First-principles data

ordered Si0.5Sn0.5 (#119) was studied in SevenNet-l3i5 (machine-learned potential), where its volume of the conventional unit cell equals 88.17 Å³ and its number of atoms in the cell equals 4.
CaTi4N6 (#12) was studied in r2SCAN, where its cell volume equals 242.0 Å³, its number of atoms in the cell equals 22 and its volume per atom equals 11.00 Å³.
Within PBE, InPS4 (I-4) is found to have a unit cell volume of 312.8 Å³ and a number of atoms in the cell of 12.
HgIBr (mercuric bromoiodide) (#36) was studied in r2SCAN+rVV10, where its volume of the conventional unit cell equals 426.0 Å³ and its number of atoms in the cell equals 12.